Calculated properties

CsRbWS4 (P21/m) / r2SCAN+rVV10 shifted to the HSE06 gap / long-wavelength index of refraction 2.16 / optical permittivity ε_opt 4.68 / optical constant n at 589 nm 2.32 / static electronic birefringence 0.036 / Δn at 589 nm 0.055 / reciprocal dispersive power 8.1
rhombohedral AlAu6SiSr2 (R-3m, #166) / r²SCAN / absorption cross section per unit volume of a small sphere in water from 400 to 700 nm 26 μm²/μm³ / absorption cross section per unit volume of a small sphere in water from 700 to 1350 nm 5.2 μm²/μm³
tetragonal GaMn3Pt12 (P4/mmm, #123) / rMS-RPBEl / near-Fermi-level density of states (DOS, window half-width ≈ 0.4 eV) 0.671 states/eV per atom / spin polarization P close to the Fermi level 22.24 % / maximum spin magnetic moment on a single atom 3.913 μ_B
CaY3Au4 (R-3m) / r²SCAN / Y 4d electron count per atom (filled states) 2.2 / occupied Y 4d band center relative to the Fermi level -2.55 eV / Au 5d electron count per atom (filled states) 9.6 / occupied Au 5d band center relative to the Fermi level -4.96 eV
hexagonal Al5Sr (P6/mmm, #191), (10-11)-oriented surface / r2SCAN+rVV10 / workfunction 4.08 eV
hexagonal GaGeSe (P63mc, #186) / HSE06 / min[E_CB2(k) − E_CB1(k)] for k near the CBM (HSE06, up to 5 eV) 0.51 eV / mean intralayer effective mass of electrons with the HSE06 hybrid functional 0.13 m_e
orthorhombic B7CoTa3 (Cmcm, #63) / r²SCAN / imaginary part of the interband dielectric function at 3 eV 14 / imaginary part of the interband dielectric function at 5 eV 10
orthorhombic Al5Ti3 (Cmmm, #65) / r²SCAN / mean net atomic charge of Ti from Bader analysis 0.81 e / mean net atomic charge of Al from Bader analysis -0.49 e
tetragonal Co5Cu4Se8 (P4/mmm, #123), double counting: fixed, bands: pbesol, kelvin: 600 / PBEsol+DMFT at 600 K with a fixed double counting / magnetic-ion character at the poorer band edge in DMFT, set to 0 if gapless or if a wide band determines the gap 0.00 %
hexagonal NbSe2(0001) contact on trigonal CaZn2As2(0001) / r2SCAN+rVV10 with HSE06 band edges (remark: this method failed a lab check: a barrier's change between two metals on one substrate) / n-type Schottky barrier height 1.36 eV / p-type Schottky barrier height -0.147 eV
cubic vacancy-ordered double perovskite I6Rb2Te, electrons as charge carriers / HSE06 with spin–orbit coupling / Seebeck coefficient (1e+18 cm⁻³ doping, 900 K) -592 μV K⁻¹ / Seebeck coefficient (1e+19 cm⁻³ doping, 900 K) -394 μV K⁻¹ / Seebeck coefficient (1e+20 cm⁻³ doping, 900 K) -204 μV K⁻¹ / Seebeck coefficient (1e+21 cm⁻³ doping, 900 K) -50 μV K⁻¹
Fm-3m Pd(111) on Fm-3m Pt(111) / r2SCAN+rVV10 / work of separation 4.13 J/m2 / minimum interfacial distance 2.74 Å / contact potential across the interface -0.562 eV